Within PET-OMat-S (machine-learned potential), BeZnSeTe (R3m) is found to have a lowest q = 0 optical phonon frequency ν$_{opt}$ (minus sign if imaginary) of 60.71 cm-1, a lattice thermal conductivity (κ$_{xx}$ + κ$_{yy}$ + κ$_{zz}$)/3 at 300 K of 17.61 W/m-K, a phonon thermal conductivity perpendicular to the c-axis at 300 K of 18.82 W/m-K, a κ$_{ph}$ ∥ c at 300 K of 15.19 W/m-K and a lattice thermal conductivity (κ$_{xx}$ + κ$_{yy}$ + κ$_{zz}$)/3 at 300 K with one isotope per element of 18.99 W/m-K.
Within r2SCAN shifted to the HSE06 gap, Li$_4$BeO$_3$ (No. 9) is found to have a n$_b$(589 nm) of 1.62, an index of refraction at 7° to the a-axis for a wavelength of 589 nm of 1.63 and a RI at 589 nm (close to the ab-plane normal) of 1.65.